Computed values

crystal	space group	theory	total spin moment [μB per formula unit]
hexagonal KNbTe$_{2}$	No. 194	r2SCAN+rVV10	0.00
hexagonal trivanadium silicide	No. 194	PBEsol	0.36